Simulation summary

orthorhombic Ba$_{2}$Ni$_{2}$Ag in Immm was studied in r²SCAN, where its convex hull distance ΔE$_{hull}$ equals 166 meV per atom, its cohesive energy equals 3.20 eV per atom, its N(E$_{F}$) equals 0.47 per eV per atom, its bare Sommerfeld coefficient equals 5.60 mJ/(mol K²) and its theoretical density equals 6.69 g/cm³. Within r²SCAN, orthorhombic Y$_{2}$PtCuAl$_{4}$ in Amm2 is found to have a convex hull distance ΔE$_{hull}$ of 6 meV per atom, a cohesive energy of 4.82 eV per atom, a N(E$_{F}$) of 0.23 per eV per atom, a bare Sommerfeld coefficient of 4.40 mJ/(mol K²), a theoretical density of 6.11 g/cm³ and a spin-orbit-corrected formation energy per atom of -0.793 eV per atom. orthorhombic strontium germanate (SrGeO3) in P2$_{1}$2$_{1}$2$_{1}$ was studied in r²SCAN, where its vibrational entropy at 50 K equals 11.0 J/(mol K), its vibrational entropy at 100 K equals 35.0 J/(mol K), its vibrational entropy at 200 K equals 79.5 J/(mol K), its vibrational entropy at 298 K equals 114.5 J/(mol K), its vibrational entropy at 600 K equals 189.0 J/(mol K) and its vibrational entropy at 1000 K equals 249.5 J/(mol K). tetragonal Ti$_{4}$MnBe$_{3}$ in P4/mmm was studied in r²SCAN, where its convex hull distance ΔE$_{hull}$ equals 12 meV per atom, its cohesive energy equals 4.33 eV per atom, its N(E$_{F}$) equals 0.38 per eV per atom, its bare Sommerfeld coefficient equals 7.12 mJ/(mol K²) and its theoretical density equals 4.44 g/cm³. orthorhombic Ti$_{6}$RhGa$_{5}$ in Immm was studied in r2SCAN, harmonic, at constant volume, where its harmonic heat capacity C$_{V}$ at 298 K (r2SCAN) equals 278 J/(mol K). Experimentally, Cu0.5Ni0.5 (alloy, Fm-3m) has a heat capacity of 24 J/(mol K) (nominal 50/50 alloy). L10 NiCu in P4/mmm was studied in r²SCAN, where its heat capacity C$_{v}$ at 50 K equals 8.8 J/(mol K), its heat capacity C$_{v}$ at 100 K equals 27.6 J/(mol K), its heat capacity C$_{v}$ at 200 K equals 42.2 J/(mol K), its heat capacity C$_{v}$ at 298 K equals 46.2 J/(mol K), its heat capacity C$_{v}$ at 600 K equals 49.0 J/(mol K) and its heat capacity C$_{v}$ at 1000 K equals 49.6 J/(mol K). TiRu7 in Fm-3m was studied in PBEsol+DMFT, where its coefficient of the T-linear term in the electronic heat capacity equals 24.128 mJ/(mol K²). Within r2SCAN+rVV10, cubic Rb$_{2}$HgPtBr$_{6}$ in Fm$\bar{3}$m is found to have a convex hull distance ΔE$_{hull}$ of 77 meV per atom, a cohesive energy of 2.78 eV per atom, a N(E$_{F}$) of 0.06 per eV per atom, a bare Sommerfeld coefficient of 1.4 mJ/(mol K²), a theoretical density of 5.49 g/cm³ and a spin-orbit-corrected formation energy per atom of -1.026 eV per atom. Within r²SCAN, rhombohedral Ni$_{3}$RhPt$_{3}$ in R$\bar{3}$ is found to have a convex hull distance ΔE$_{hull}$ of 53 meV per atom, a cohesive energy of 5.27 eV per atom, a N(E$_{F}$) of 0.94 per eV per atom, a bare Sommerfeld coefficient of 15.54 mJ/(mol K²), a theoretical density of 15.4 g/cm³ and a spin-orbit-corrected formation energy per atom of -0.055 eV per atom. Within r²SCAN, La3Ge4 in Immm is found to have a convex hull distance ΔE$_{hull}$ of 41 meV per atom, a cohesive energy of 4.75 eV per atom, a N(E$_{F}$) of 0.48 per eV per atom, a bare Sommerfeld coefficient of 7.91 mJ/(mol K²) and a theoretical density of 6.53 g/cm³. Within r2SCAN+U, orthorhombic AgPdCrO$_{4}$ in Imma is found to have a heat capacity C$_{v}$ at 50 K of 22.4 J/(mol K), a heat capacity C$_{v}$ at 100 K of 50.4 J/(mol K), a heat capacity C$_{v}$ at 200 K of 102.2 J/(mol K), a heat capacity C$_{v}$ at 298 K of 133.0 J/(mol K), a heat capacity C$_{v}$ at 600 K of 162.4 J/(mol K) and a heat capacity C$_{v}$ at 1000 K of 170.1 J/(mol K). Within r²SCAN, orthorhombic Cu$_{3}$Au$_{3}$Al$_{2}$ in Pmmm is found to have a convex hull distance ΔE$_{hull}$ of 38 meV per atom, a cohesive energy of 3.86 eV per atom, a N(E$_{F}$) of 0.27 per eV per atom, a bare Sommerfeld coefficient of 5.04 mJ/(mol K²), a theoretical density of 11.98 g/cm³ and a spin-orbit-corrected formation energy per atom of -0.232 eV per atom. Within r²SCAN, tetragonal TaNb$_{2}$Ga in P4/mmm is found to have a convex hull distance ΔE$_{hull}$ of 47 meV per atom, a cohesive energy of 6.15 eV per atom, a N(E$_{F}$) of 0.42 per eV per atom, a bare Sommerfeld coefficient of 3.96 mJ/(mol K²), a theoretical density of 10.55 g/cm³ and a spin-orbit-corrected formation energy per atom of -0.238 eV per atom. Within r2SCAN+rVV10, orthorhombic La$_{2}$YTe$_{4}$ in Imma is found to have a convex hull distance ΔE$_{hull}$ of 51 meV per atom, a cohesive energy of 5.02 eV per atom, a N(E$_{F}$) of 0.34 per eV per atom, a bare Sommerfeld coefficient of 5.60 mJ/(mol K²), a theoretical density of 5.84 g/cm³ and a spin-orbit-corrected formation energy per atom of -1.753 eV per atom. Within PBEsol+DMFT, alpha-TiAu is found to have a coefficient of the T-linear term in the electronic heat capacity of 2.796 mJ/(mol K²). In the lab, FeNi (tetrataenite, P4/mmm) shows a density of 8.275 g/cm³ (calculated from cell). FeNi in I41/amd was studied in r²SCAN, where its convex hull distance ΔE$_{hull}$ equals 47 meV per atom, its cohesive energy equals 4.72 eV per atom, its N(E$_{F}$) equals 0.83 per eV per atom, its bare Sommerfeld coefficient equals 3.90 mJ/(mol K²) and its theoretical density equals 8.44 g/cm³.